DFT results

Task: estimate the MACE-MPA-0 (machine-learned potential) result for Si1 Ta1 Ti1 (P4/mbm, No. 127).
Answer: unit cell volume 190.0 Å³ and number of formula units Z 4

Q: What does SevenNet-l3i5+D3(BJ) (machine-learned potential) give for Ga2 Nb1 O8 Ta1 (Cm, No. 8)?
A: The volume of the unit cell is 306.2 Å³, the number of formula units Z is 2 and the volume per atom is 12.76 Å³.

Q: What does PBEsol give for Mg1 O3 Zr1 (R3c, No. 161)?
A: The volume of the conventional unit cell (hexagonal axes) is 342.8 Å³ and the number of atoms in the cell is 30.

Task: estimate the PBEsol result for hexagonal LiIO3.
Answer: unit cell volume (Z = 2) 128.0 Å³ and volume per atom 12.80 Å³

Q: What does r2SCAN give for C4 N1 Ti4 W1 (R-3m, No. 166)?
A: The unit cell volume (hexagonal axes) is 300.6 Å³, the number of atoms in the cell is 30 and the volume per atom is 10.02 Å³.

Q: What does PET-OMat-S (machine-learned potential) give for Br3 Cs2 I3 Mg2 (P-6m2, No. 187)?
A: The conventional cell volume is 402.0 Å³ and the number of formula units Z is 1.

Task: estimate the r2SCAN result for C2 N3 Nb3 Ta2 (Amm2, No. 38).
Answer: volume of the conventional unit cell (20 atoms) 222.0 Å³

Q: What does HSE06 give for BeZnTe2 (Pmc21)?
A: The unit cell volume (Z = 2) is 203.9 Å³.

Task: estimate the r2SCAN result for Sc5SnTe5 (C2/m).
Answer: unit cell volume 606.2 Å³ and number of formula units Z 2

Q: What does r2SCAN give for tetragonal CaC2?
A: The unit-cell volume is 96.07 Å³ and the number of formula units Z is 2.

Task: estimate the PBEsol result for Hf2 Nb1 O8 Y1 (I-4, No. 82).
Answer: conventional cell volume 274.5 Å³ and number of formula units Z 2

Task: estimate the r2SCAN+D3(BJ)-ATM+SOC result for Ag1 Ta8 (I4/mmm, No. 139).
Answer: volume of the conventional unit cell (Z = 2) 320.4 Å³

Task: estimate the SCAN+rVV10 result for Hf4 S1 Se3 (C2, No. 5).
Answer: cell volume V (16 atoms) 293.5 Å³

Task: estimate the HSE06 result for Al2 Cu1 Pt1 (Cmme, No. 67).
Answer: cell volume V 221.4 Å³ and number of atoms in the cell 16

Task: estimate the PBEsol result for N1 Nb1 Ta1 (P4/nmm, No. 129).
Answer: volume of the conventional unit cell (Z = 2) 77.06 Å³

Q: What does HSE06 give for Cd1 Cu1 K1 Te2 (Pnma, No. 62)?
A: The unit-cell volume (Z = 4) is 604.0 Å³.